r2SCAN+rVV10 run on FeNi3 (100) (Pm-3m)/TiSi (210) (Pnma) finished: ideal work of separation (W_sep) = 4.41 J/m2, smallest cross-interface atomic separation = 2.20 Å, work function difference (FeNi3 minus TiSi) = 0.34 eV